Computed values

vdW-DF predicts that Ge1 Ru2 Si1 in P2₁ has a ΔH_f of -0.24 eV/atom.

r²SCAN+rVV10 gives Hf2 O12 P2 Se1 in Pc a ΔH_f of -2.56 eV/atom.

r²SCAN gives CuZnAl in P21/m a Cu 3d orbital occupancy per atom of 9.7, an occupied Cu 3d band center relative to the Fermi level of -4.12 eV, a Zn 3d orbital occupancy per atom of 9.9, an occupied Zn 3d band center relative to the Fermi level of -8.38 eV, an Al 3p orbital occupancy per atom of 2.9 and an occupied Al 3p band center relative to the Fermi level of -4.66 eV.

DFT-LDA gives C2 Ge1 Sn5 in P3m1 (remark: without LO-TO splitting) an ω_max(Γ) of 608 cm^-1.